Calculated properties

Crystal & Space group & Functional & Result \\
\hline
Ba$_2$Ga$_3$Al & Fmmm, #69 & r²SCAN & E$_{hull}$ 13 meV/atom; cohesive energy 3.20 eV atom⁻¹; DOS at E$_F$ 0.59 per eV per atom; bare linear specific-heat coefficient γ$_b$ 8.34 mJ/(mol K²); ρ 4.80 g/cc \\
YNiSn$_3$ & Pbcm, #57 & r²SCAN & E$_{hull}$ 55 meV/atom; cohesive energy 4.14 eV atom⁻¹; DOS at E$_F$ 0.46 per eV per atom; bare linear specific-heat coefficient γ$_b$ 5.40 mJ/(mol K²); ρ 7.41 g/cc; ΔH$_f$ (incl. SOC) -0.426 eV atom⁻¹ \\
NbRh & Amm2, #38 & r²SCAN & E$_{hull}$ 25 meV/atom; cohesive energy 6.36 eV atom⁻¹; DOS at E$_F$ 0.60 per eV per atom; bare linear specific-heat coefficient γ$_b$ 2.82 mJ/(mol K²); ρ 10.31 g/cc \\
TaNb$_2$MoCo$_2$ & Fmm2, #42 & r²SCAN & E$_{hull}$ 82 meV/atom; cohesive energy 6.06 eV atom⁻¹; DOS at E$_F$ 0.83 per eV per atom; bare linear specific-heat coefficient γ$_b$ 11.76 mJ/(mol K²); ρ 10.74 g/cc; ΔH$_f$ (incl. SOC) -0.078 eV atom⁻¹ \\
Nb$_6$Al$_7$ & R$\bar{3}$m, #166 & r²SCAN & E$_{hull}$ 25 meV/atom; cohesive energy 5.29 eV atom⁻¹; DOS at E$_F$ 0.66 per eV per atom; bare linear specific-heat coefficient γ$_b$ 20.2 mJ/(mol K²); ρ 5.86 g/cc \\
VCr$_8$ & I4/mmm, #139 & r²SCAN & E$_{hull}$ 6 meV/atom; cohesive energy 3.61 eV atom⁻¹; DOS at E$_F$ 0.33 per eV per atom; bare linear specific-heat coefficient γ$_b$ 7.02 mJ/(mol K²); ρ 6.65 g/cc \\
PtAgAu & C2/m & r²SCAN & E$_{hull}$ 42 meV/atom; cohesive energy 4.01 eV atom⁻¹; DOS at E$_F$ 0.40 per eV per atom; bare linear specific-heat coefficient γ$_b$ 2.82 mJ/(mol K²); ρ 16.69 g/cc; ΔH$_f$ (incl. SOC) -0.016 eV atom⁻¹ \\
Zr$_6$PdZn$_5$ & Immm, #71 & r²SCAN & E$_{hull}$ 48 meV/atom; cohesive energy 4.13 eV atom⁻¹; DOS at E$_F$ 0.60 per eV per atom; bare linear specific-heat coefficient γ$_b$ 17.0 mJ/(mol K²); ρ 7.35 g/cc \\
Rb$_2$PaPuSe$_4$ & P2/m, #10 & r2SCAN+rVV10 & E$_{hull}$ 8 meV/atom; cohesive energy 4.58 eV atom⁻¹; DOS at E$_F$ 0.63 per eV per atom; bare linear specific-heat coefficient γ$_b$ 11.84 mJ/(mol K²); ρ 6.33 g/cc; ΔH$_f$ (incl. SOC) -1.677 eV atom⁻¹ \\
BaPd$_2$Ag$_{10}$ & Fmmm, #69 & r²SCAN & E$_{hull}$ 40 meV/atom; cohesive energy 3.12 eV atom⁻¹; DOS at E$_F$ 0.33 per eV per atom; bare linear specific-heat coefficient γ$_b$ 10.1 mJ/(mol K²); ρ 9.49 g/cc \\
Sc$_3$ZrN$_3$ & I$\bar{4}$3m, #217 & r²SCAN & E$_{hull}$ 51 meV/atom; cohesive energy 6.42 eV atom⁻¹; DOS at E$_F$ 0.35 per eV per atom; bare linear specific-heat coefficient γ$_b$ 5.81 mJ/(mol K²); ρ 4.76 g/cc \\
Mn$_2$FePt$_8$ & C2/m, #12 & r²SCAN & E$_{hull}$ 74 meV/atom; cohesive energy 5.53 eV atom⁻¹; DOS at E$_F$ 0.78 per eV per atom; bare linear specific-heat coefficient γ$_b$ 20.2 mJ/(mol K²); ρ 17.5 g/cc; ΔH$_f$ (incl. SOC) -0.373 eV atom⁻¹ \\
Mg$_2$Pt$_3$Al$_2$ & R$\bar{3}$m, #166 & r²SCAN & E$_{hull}$ 0.0 meV/atom; cohesive energy 4.95 eV atom⁻¹; DOS at E$_F$ 0.20 per eV per atom; bare linear specific-heat coefficient γ$_b$ 3.36 mJ/(mol K²); ρ 9.99 g/cc; ΔH$_f$ (incl. SOC) -0.972 eV atom⁻¹ \\
Pt5AlSb & P4/mmm & r²SCAN & E$_{hull}$ 0.0 meV/atom; cohesive energy 5.51 eV atom⁻¹; DOS at E$_F$ 0.16 per eV per atom; bare linear specific-heat coefficient γ$_b$ 2.59 mJ/(mol K²); ρ 15.98 g/cc; ΔH$_f$ (incl. SOC) -0.529 eV atom⁻¹ \\
Y$_3$Au$_4$Zn$_4$ & Immm, #71 & r²SCAN & E$_{hull}$ 19 meV/atom; cohesive energy 3.57 eV atom⁻¹; DOS at E$_F$ 0.49 per eV per atom; bare linear specific-heat coefficient γ$_b$ 12.8 mJ/(mol K²); ρ 9.91 g/cc; ΔH$_f$ (incl. SOC) -0.696 eV atom⁻¹ \\
TiFe$_2$B$_2$ & I4/mmm, #139 & r²SCAN & E$_{hull}$ 161 meV/atom; cohesive energy 5.79 eV atom⁻¹; DOS at E$_F$ 0.32 per eV per atom; bare linear specific-heat coefficient γ$_b$ 3.80 mJ/(mol K²); ρ 6.18 g/cc \\